formula; space group; functional; result
YbBi₂O₄I; P4/mmm; r2SCAN meta-GGA; "conduction-band density-of-states effective mass 13 m_e; effective density of states for electrons at T = 300 K 1.2e+21 cm⁻³; ΔE to next CB (same spin) 1.31 eV; effective mass (holes) 0.75 m_e; m*_DOS,h 3.3 m_e; effective density of states in the valence band at 300 K 1.5e+20 cm⁻³"
AcTeF; P6̄m2; r2SCAN+rVV10; "conduction-band density-of-states effective mass 0.31 m_e; effective density of states for electrons at T = 300 K 4.3e+18 cm⁻³; energy distance from the lowest conduction band to the next 2.82 eV; effective mass (holes) 1.0 m_e; m*_DOS,h 1.6 m_e; effective density of states in the valence band at 300 K 5.2e+19 cm⁻³"
Na₃AsS₄; I4̄3m; r2SCAN meta-GGA; "conduction-band density-of-states effective mass 0.62 m_e; effective density of states for electrons at T = 300 K 1.2e+19 cm⁻³; energy distance from the lowest conduction band to the next 2.51 eV; effective mass (holes) 1.5 m_e; m*_DOS,h 2.8 m_e; effective density of states in the valence band at 300 K 1.2e+20 cm⁻³"
NiSiF6; P-31c; r2SCAN+U; "conduction-band density-of-states effective mass 41 m_e; effective density of states for electrons at T = 300 K 6.5e+21 cm⁻³; ΔE to next CB (same spin) 0.00 eV; effective mass (holes) 32 m_e; m*_DOS,h 38 m_e; effective density of states in the valence band at 300 K 6e+21 cm⁻³"
Li₅NbO₅; C2/c; r2SCAN meta-GGA; "conduction-band density-of-states effective mass 0.99 m_e; effective density of states for electrons at T = 300 K 2.5e+19 cm⁻³; energy distance from the lowest conduction band to the next 0.15 eV; effective mass (holes) 3.6 m_e; m*_DOS,h 10 m_e; effective density of states in the valence band at 300 K 8.4e+20 cm⁻³"
SrMo₂O₄(AsO₄)₂; P2₁/c; r2SCAN meta-GGA; "conduction-band density-of-states effective mass 5.1 m_e; effective density of states for electrons at T = 300 K 2.9e+20 cm⁻³; energy distance from the lowest conduction band to the next 0.00 eV; effective mass (holes) 10 m_e; m*_DOS,h 14 m_e; effective density of states in the valence band at 300 K 1.2e+21 cm⁻³"
AlSnAsO₆; P3̄1c; r2SCAN meta-GGA; "conduction-band density-of-states effective mass 0.29 m_e; effective density of states for electrons at T = 300 K 3.9e+18 cm⁻³; energy distance from the lowest conduction band to the next 2.42 eV; effective mass (holes) 3.5 m_e; m*_DOS,h 14 m_e; effective density of states in the valence band at 300 K 1.3e+21 cm⁻³"
Ba₂AsF₇; C2/c; r2SCAN meta-GGA; "conduction-band density-of-states effective mass 6.1 m_e; effective density of states for electrons at T = 300 K 3.8e+20 cm⁻³; energy distance from the lowest conduction band to the next 0.10 eV; effective mass (holes) 11 m_e; m*_DOS,h 11 m_e; effective density of states in the valence band at 300 K 9.1e+20 cm⁻³"
Rb₂PdBr₃Cl; Amm2; r2SCAN+rVV10; "conduction-band density-of-states effective mass 1.5 m_e; effective density of states for electrons at T = 300 K 4.4e+19 cm⁻³; energy distance from the lowest conduction band to the next 3.98 eV; effective mass (holes) 6.0 m_e; m*_DOS,h 7.0 m_e; effective density of states in the valence band at 300 K 4.7e+20 cm⁻³"
Zn(HF)₂(AsF₆)₂; P1̄; r2SCAN+rVV10; "conduction-band density-of-states effective mass 0.81 m_e; effective density of states for electrons at T = 300 K 1.8e+19 cm⁻³; energy distance from the lowest conduction band to the next 1.25 eV; effective mass (holes) 10 m_e; m*_DOS,h 11 m_e; effective density of states in the valence band at 300 K 9.4e+20 cm⁻³"
AgCuFeF₆; C2/c; r2SCAN+U; "conduction-band density-of-states effective mass 25 m_e; effective density of states for electrons at T = 300 K 3.1e+21 cm⁻³; ΔE to next CB (same spin) 0.00 eV; effective mass (holes) 14 m_e; m*_DOS,h 14 m_e; effective density of states in the valence band at 300 K 1.3e+21 cm⁻³"
C14H16CdN10O8; P-1; r2SCAN+rVV10; "conduction-band density-of-states effective mass 5.4 m_e; effective density of states for electrons at T = 300 K 3.1e+20 cm⁻³; energy distance from the lowest conduction band to the next 0.08 eV; effective mass (holes) 2.4 m_e; m*_DOS,h 3.7 m_e; effective density of states in the valence band at 300 K 1.8e+20 cm⁻³"
RbTlPaCl₆; P3̄1c; r2SCAN+rVV10; "conduction-band density-of-states effective mass 15 m_e; effective density of states for electrons at T = 300 K 1.4e+21 cm⁻³; ΔE to next CB (same spin) 0.00 eV; exchange splitting between the conduction band minima of the two spin channels 0.32 eV; m*_DOS,h 21 m_e; effective density of states in the valence band at 300 K 2.5e+21 cm⁻³"
C₆H₁₄MgN₈O₁₄; P1̄; r2SCAN+rVV10; "conduction-band density-of-states effective mass 4.7 m_e; effective density of states for electrons at T = 300 K 2.6e+20 cm⁻³; energy distance from the lowest conduction band to the next 0.13 eV; effective mass (holes) 10 m_e; m*_DOS,h 12 m_e; effective density of states in the valence band at 300 K 9.8e+20 cm⁻³"
Gd₄VO₄Se₄; C2/m; r2SCAN meta-GGA; "conduction-band density-of-states effective mass 8.9 m_e; effective density of states for electrons at T = 300 K 6.6e+20 cm⁻³; ΔE to next CB (same spin) 0.01 eV; exchange splitting between the conduction band minima of the two spin channels 0.55 eV; effective mass (holes) 2.6 m_e; m*_DOS,h 5.2 m_e"
Rb2PtSeS; Imm2; r2SCAN+rVV10; "conduction-band density-of-states effective mass 2.8 m_e; effective density of states for electrons at T = 300 K 1.2e+20 cm⁻³; energy distance from the lowest conduction band to the next 1.98 eV; effective mass (holes) 1.3 m_e; m*_DOS,h 2.5 m_e; effective density of states in the valence band at 300 K 9.9e+19 cm⁻³"
Tl₂PaCl₆; P2₁/c; r2SCAN+rVV10; "conduction-band density-of-states effective mass 15 m_e; effective density of states for electrons at T = 300 K 1.5e+21 cm⁻³; ΔE to next CB (same spin) 0.00 eV; m*_DOS,h 19 m_e; effective density of states in the valence band at 300 K 2e+21 cm⁻³; E(VB) − E(VB−1) in the spin channel of the valence-band maximum 2.59 eV"
Rb₂LaCeS₄; P2/m; r2SCAN+rVV10; "conduction-band density-of-states effective mass 1.9 m_e; effective density of states for electrons at T = 300 K 6.6e+19 cm⁻³; ΔE to next CB (same spin) 0.02 eV; exchange splitting between the conduction band minima of the two spin channels 0.07 eV; m*_DOS,h 15 m_e; effective density of states in the valence band at 300 K 1.5e+21 cm⁻³"
ordered NaSn₀.₅Ge₀.₅Br₃; R3; r2SCAN+rVV10; "conduction-band density-of-states effective mass 4.0 m_e; effective density of states for electrons at T = 300 K 2e+20 cm⁻³; energy distance from the lowest conduction band to the next 0.00 eV; effective mass (holes) 0.65 m_e; m*_DOS,h 0.62 m_e; effective density of states in the valence band at 300 K 1.2e+19 cm⁻³"
Rb₃CeF₆; Fm3̄m; r2SCAN+U; "conduction-band density-of-states effective mass 0.46 m_e; effective density of states for electrons at T = 300 K 7.9e+18 cm⁻³; ΔE to next CB (same spin) 0.99 eV; exchange splitting between the conduction band minima of the two spin channels 0.02 eV; m*_DOS,h 29 m_e; effective density of states in the valence band at 300 K 4e+21 cm⁻³"
La₅B₄N₉; Pbcm; r2SCAN meta-GGA; "conduction-band density-of-states effective mass 1.9 m_e; effective density of states for electrons at T = 300 K 6.5e+19 cm⁻³; energy distance from the lowest conduction band to the next 0.00 eV; effective mass (holes) 2.7 m_e; m*_DOS,h 2.5 m_e; effective density of states in the valence band at 300 K 9.9e+19 cm⁻³"
TlPuH2Br8; P-1; r2SCAN+rVV10; "conduction-band density-of-states effective mass 21 m_e; effective density of states for electrons at T = 300 K 2.5e+21 cm⁻³; ΔE to next CB (same spin) 0.11 eV; effective mass (holes) 1.3 m_e; m*_DOS,h 2.4 m_e; effective density of states in the valence band at 300 K 9.1e+19 cm⁻³"
SrMnPF; P4/nmm; r2SCAN meta-GGA; "conduction-band density-of-states effective mass 6.9 m_e; effective density of states for electrons at T = 300 K 4.5e+20 cm⁻³; ΔE to next CB (same spin) 0.00 eV; effective mass (holes) 0.76 m_e; m*_DOS,h 3.4 m_e; effective density of states in the valence band at 300 K 1.6e+20 cm⁻³"
LaGaPo₂; R3̄m; r2SCAN+rVV10; "conduction-band density-of-states effective mass 1.4 m_e; effective density of states for electrons at T = 300 K 4e+19 cm⁻³; energy distance from the lowest conduction band to the next 0.78 eV; effective mass (holes) 0.23 m_e; m*_DOS,h 0.22 m_e; effective density of states in the valence band at 300 K 2.5e+18 cm⁻³"
BaWN3; P21/c; r2SCAN meta-GGA; "conduction-band density-of-states effective mass 3.3 m_e; effective density of states for electrons at T = 300 K 1.5e+20 cm⁻³; energy distance from the lowest conduction band to the next 0.00 eV; effective mass (holes) 1.3 m_e; m*_DOS,h 3.8 m_e; effective density of states in the valence band at 300 K 1.8e+20 cm⁻³"
shimazakiite-4O (Ca₂B₂O₅); -; r2SCAN meta-GGA; "conduction-band density-of-states effective mass 0.55 m_e; effective density of states for electrons at T = 300 K 1e+19 cm⁻³; energy distance from the lowest conduction band to the next 0.14 eV; effective mass (holes) 8.6 m_e; m*_DOS,h 9.2 m_e; effective density of states in the valence band at 300 K 7e+20 cm⁻³"
Ce(CN2)Br; P21/m; r2SCAN meta-GGA; "conduction-band density-of-states effective mass 40 m_e; effective density of states for electrons at T = 300 K 6.3e+21 cm⁻³; ΔE to next CB (same spin) 0.00 eV; m*_DOS,h 40 m_e; effective density of states in the valence band at 300 K 6.3e+21 cm⁻³; E(VB) − E(VB−1) in the spin channel of the valence-band maximum 0.00 eV"
witherite (BaCO₃); -; r2SCAN meta-GGA; "conduction-band density-of-states effective mass 0.93 m_e; effective density of states for electrons at T = 300 K 2.3e+19 cm⁻³; energy distance from the lowest conduction band to the next 0.65 eV; effective mass (holes) 3.6 m_e; m*_DOS,h 6.7 m_e; effective density of states in the valence band at 300 K 4.3e+20 cm⁻³"
CaSc₂Te₄; Cmcm; r2SCAN+rVV10; "conduction-band density-of-states effective mass 0.69 m_e; effective density of states for electrons at T = 300 K 1.4e+19 cm⁻³; energy distance from the lowest conduction band to the next 0.06 eV; effective mass (holes) 0.44 m_e; m*_DOS,h 0.46 m_e; effective density of states in the valence band at 300 K 7.9e+18 cm⁻³"
TlBa₂SbO₆; Fm3̄m; r2SCAN meta-GGA; "conduction-band density-of-states effective mass 0.11 m_e; effective density of states for electrons at T = 300 K 9.8e+17 cm⁻³; effective mass (holes) 2.3 m_e; m*_DOS,h 7.3 m_e; effective density of states in the valence band at 300 K 5e+20 cm⁻³; splitting of the top two valence bands 0.00 eV"
C₂₂H₁₂Cl₂N₂O; P1̄; r2SCAN+rVV10; "conduction-band density-of-states effective mass 5.7 m_e; effective density of states for electrons at T = 300 K 3.4e+20 cm⁻³; energy distance from the lowest conduction band to the next 0.00 eV; m*_DOS,h 16 m_e; effective density of states in the valence band at 300 K 1.6e+21 cm⁻³; splitting of the top two valence bands 0.00 eV"
Cu₆IrO₈Cl; Fm3̄m; r2SCAN meta-GGA; "conduction-band density-of-states effective mass 8.1 m_e; effective density of states for electrons at T = 300 K 5.7e+20 cm⁻³; ΔE to next CB (same spin) 0.00 eV; effective mass (holes) 1.3 m_e; m*_DOS,h 1.5 m_e; effective density of states in the valence band at 300 K 4.8e+19 cm⁻³"